Q: What does PBEsol give for Pt₆NiFe₅ (Immm, orthorhombic) (remark: not the ground state)?
A: The volume of the conventional unit cell (24 atoms) is 320.1 Å³.

Task: estimate the PBEsol result for SnAg₃Sb (P2₁/m, monoclinic).
Answer: cell volume 207.6 Å³ and number of atoms in the cell 10

Task: estimate the PBE result for Rb2PtAs2 (Cmmm).
Answer: unit cell volume 317.6 Å³, number of atoms in the cell 10 and volume per atom 31.76 Å³

Q: What does PBE0-1/3 give for ordered InP₀.₇₅Sb₀.₂₅ (P3m1, trigonal)?
A: The unit-cell volume is 219.6 Å³ and the number of atoms in the cell is 8.

Q: What does r2SCAN give for GaNa₃O₃ (P2₁/c, monoclinic)?
A: The cell volume V is 362.0 Å³ and the number of formula units Z is 4.

Task: estimate the r2SCAN+rVV10 result for Bi₂Ba₃O (Pbam, orthorhombic).
Answer: unit-cell volume (Z = 4) 840.2 Å³ and volume per atom 35.01 Å³

Task: estimate the r2SCAN result for Sc₃ZnN₂ (P6₃/mmc, hexagonal).
Answer: cell volume (12 atoms) 171.6 Å³

Task: estimate the SevenNet-l3i5 (machine-learned potential) result for CuLiI₂ (P4/mmm, tetragonal).
Answer: unit cell volume 100.4 Å³ and number of formula units Z 1

Task: estimate the WC result for PdCaP₂O₆ (R3, rhombohedral).
Answer: cell volume V (hexagonal axes, 30 atoms) 408.8 Å³

Q: What does r2SCAN give for MgPtAl5 (P4/mmm)?
A: The unit cell volume (7 atoms) is 120.7 Å³.

Task: estimate the PET-OMAD-S+D3(BJ) (machine-learned potential) result for GaBN₂ (P4̄m2, tetragonal).
Answer: cell volume (Z = 1) 32.96 Å³ and volume per atom 8.241 Å³

Task: estimate the PBE result for InLa₆Mg (P1, triclinic).
Answer: unit cell volume (8 atoms) 270.3 Å³